[r2SCAN meta-GGA] F2OSeY2 in P63/m, #176: electrons per atom (filled shells, Y 4d) = 1.3, band centre from the valence band top (filled shells, Y 4d) = -3.81 eV, electrons per atom (filled shells, O 2p) = 4.9, band centre from the valence band top (filled shells, O 2p) = -2.92 eV, electrons per atom (filled shells, Se 4p) = 4.8, band centre from the valence band top (filled shells, Se 4p) = -1.30 eV
[r²SCAN+rVV10 with HSE06 band edges] Al3Cl12Dy in P3112, #151, Mg-for-Dy substitution (Mg_Dy), optimal growth conditions for forming the defect: formation energy with Fermi level in mid gap = 0.33 eV
[r2SCAN meta-GGA] BiScS3 in R3c: percent change of axes for 1 percent of volume (a) = 0.28, percent change of axes for 1 percent of volume (c) = 0.44
[r2SCAN meta-GGA] Sc4TaRu5 in P4/mmm: resistivity times mean free path along worst axis = 13.6 ×10⁻¹⁶ Ω m²
[r2SCAN meta-GGA] AgLa3S7Sn in P63, #173, 119Sn Mössbauer effect: isomer shift against CaSnO3 or SnO2 (Sn) = 1.33 mm/s, quadrupole splitting (Sn) = 0.34 mm/s, field gradient Vzz (Sn) = -4.08 ×10²¹ V/m², field gradient's asymmetry (Sn) = 0.00
[r2SCAN meta-GGA] CuGaGeS4 in I-4, #82, calculated at 600 K: lattice thermal conductivity within one 100 nm grain (a) = 2.6 W/(m K), lattice thermal conductivity within one 100 nm grain (b) = 2.6 W/(m K), lattice thermal conductivity within one 100 nm grain (c) = 3.0 W/(m K)
[r²SCAN+rVV10] Cl5Rb2TlZn in I4/mcm, #140: distance to the next valence band = 0.18 eV
[rev-vdW-DF2] Ni2SSe2 in R-3m, #166: volume = 16 Å³ per atom
[r²SCAN+U shifted to the HSE06 gap] Rb3AgNi2F9 in C2/m: refractive index at 589 nm (at 42° from c) = 1.76, refractive index at 589 nm (at 44° from a) = 2.14, refractive index at 589 nm (along b) = 2.22
[r2SCAN meta-GGA] La4N in Pm-3m, #221: density = 6.52 g/cm³, cohesive energy = 4.64 eV/atom, states at Fermi level = 0.838 per eV per atom
[r2SCAN meta-GGA] Al6Ca4O16W in I-4, #82: strongest infrared line = 846 cm-1, strongest infrared line's intensity = 3250 km/mol, total infrared intensity = 16232 km/mol, highest polar longitudinal frequency = 976 cm-1
[DFT (PBEsol)] AsInO3 in Pna21, #33 (remark: without LO-TO splitting): top optical phonon = 647 cm⁻¹
[r2SCAN meta-GGA] SrPt4Zn8 in I4/mmm: plasma frequency = 5.42 eV, rms Fermi velocity = 7.21 ×10⁵ m/s, resistivity times mean free path = 12.8 ×10⁻¹⁶ Ω m², lowest plasma frequency = 4.30 eV, highest plasma frequency = 5.90 eV, resistivity times mean free path along best axis = 11.0 ×10⁻¹⁶ Ω m²
[HSE06 hybrid DFT] FeNi2O6Sn in R3, #146: sizes of the largest moments within atomic spheres (Fe) = 4.01 μB, sizes of the largest moments within atomic spheres (Ni) = 1.47 μB, sizes of the largest moments within atomic spheres (O) = 0.13 μB
[GW (G0W0@r²SCAN)] AlAsGa2Te3 in Cm, #8: calculated band gap = 1.1 eV
[r²SCAN+rVV10] Bi3Na4Se8V in R-3m, #166: energy above hull = 30 meV/atom, cohesive energy = 3.32 eV/atom, density = 5.79 g/cm³, formation energy with spin-orbit coupling = -0.844 eV/atom
[r²SCAN+rVV10] Se4Sn3Sr in Pm, #6: mean on site force constant (Sr) = 67 N/m, mean on site force constant (Sn) = 71 N/m, mean on site force constant (Se) = 77 N/m
[r²SCAN with HSE06 band edges] Cu2Al2Se3S in C2, Se vacancy, site 2a at 0 0.73 0: transition level above valence band (+2/0) = 0.58 eV, transition level below conduction band (+2/0) = 1.88 eV, transition level above valence band (0/-1) = 1.71 eV, transition level below conduction band (0/-1) = 0.76 eV, transition level above valence band (-1/-2) = 2.06 eV, transition level below conduction band (-1/-2) = 0.40 eV
[r2SCAN meta-GGA] AuLa2Pd4Sb3 in P-4m2, #115: interband ε2 (0.5 eV) = 79, interband ε2 (0.75 eV) = 30, interband ε2 (1 eV) = 19, interband ε2 (1.25 eV) = 23, interband ε2 (1.5 eV) = 17, interband ε2 (2 eV) = 15
[r2SCAN meta-GGA] CoLa2Ni3 in R-3m, #166: shear modulus = 23.9 GPa, Young's modulus = 66.1 GPa, Poisson ratio = 0.38, density = 8.70 g/cm³, hydrostatic bulk modulus = 93.3 GPa, universal anisotropy index = 0.21
[r²SCAN with HSE06 band edges] B-diniobium pentoxide, In-for-Nb substitution (In_Nb) (remark: further charges may be stable): transition level above valence band (-1/-2) = 1.12 eV, transition level below conduction band (-1/-2) = 2.95 eV
[r2SCAN meta-GGA] CMn2Sb in P63/mmc, #194: energy of formation = 0.1 eV per atom
[r²SCAN+rVV10] La(H2PO2)3·H2O in P-1, #2: mean Bader basin volume (La) = 17.6 Å³, mean Bader basin volume (H) = 8.3 Å³, mean Bader basin volume (P) = 4.8 Å³, mean Bader basin volume (O) = 16.8 Å³
[r²SCAN+rVV10] AlBa in R-3m, #166: calculated band gap = 0.0 eV
[r²SCAN + spin-orbit coupling] AlLa3O6 in Cmc21, #36, holes: Seebeck coefficient at 300 K (doping 1e+18 per cm³) = 682 μV/K, Seebeck coefficient at 300 K (doping 1e+19 per cm³) = 484 μV/K, Seebeck coefficient at 300 K (doping 1e+20 per cm³) = 287 μV/K, Seebeck coefficient at 300 K (doping 1e+21 per cm³) = 105 μV/K
[r2SCAN meta-GGA] AlGe2NdO7 in P21/c, #14, calculated at 600 K: cubic forces at classical thermal displacements percent of harmonic = 20, four phonon percent of heat carrying phonons scattering = 10, tunnelling percent of conductivity = 21
[r2SCAN meta-GGA] MgCdZnO3 in P3m1, -1.5% uniaxial strain along [1-100]: energy relative to the unstrained cell = 0.849 meV/atom, uniaxial stress, positive in tension = -1.278 GPa
[AFQMC on cohesion (with the RPA's size correction)] S4Sn3 in C2/m, #12: cohesive energy by AFQMC = 3.642 eV per atom, share of the cohesive energy that comes from correlation = 56 %
[HSE06 hybrid DFT] 2H-moly disulfide, S vacancy defect paired with a C-for-S substitution (v_S–C_S): binding energy (positive if they attract) (Fermi level at the valence band's top) = 1.36 eV, binding energy (positive if they attract) (Fermi level at mid-gap) = 1.27 eV, binding energy (positive if they attract) (Fermi level at the conduction band's bottom) = 0.60 eV, binding energy (positive if they attract) (between neutral defects) = 1.36 eV
[r²SCAN+rVV10] LaSbY2 in Cmcm, #63: sizes of spin moments (with spin-orbit coupling, La) = 0.22 μB, sizes of spin moments (with spin-orbit coupling, Y) = 0.27 μB, net spin moment (with spin-orbit coupling) = 1.87 μB per formula unit
[r2SCAN meta-GGA] CaNi2Si in P63/mmc, #194: highest phonon energy = 50 meV
[r2SCAN meta-GGA] Au2CuPd2 in C2/m, #12: interband ε2 (3 eV) = 10, interband ε2 (5 eV) = 5.2